Calculated properties

PrPd2As2 [I4/mmm] by r²SCAN -> resistivity at 300 K with current parallel to a 41 μΩ·cm, ρ (I ∥ c) at 300 K 24 μΩ·cm
non-crystalline Ti22.5Nb6Al4.6O66.9 by r2SCAN+rVV10 (remark: a learned potential made the glass) -> average BEC of Al 3.48 e, average BEC of Nb 6.28 e, average BEC of O -2.54 e, average BEC of Ti 5.18 e
CsO2I [C2/c] by HSE06+BSE -> lowest direct exciton binding energy 1.378 eV
PuGa6 [P4/nbm], (100) slab, outermost layer a half layer of PuGa2, subsurface 2 Ga by r²SCAN -> half the trace of the surface stress tensor (tensile positive) 0.4 N/m